Computed values

crystal; symmetry; method; net magnetic moment μ [μB per atom]
Rh3Y; P6_3/mmc; r2SCAN; 0.00
AlTa4C3 MAX phase; -; r2SCAN; 0.00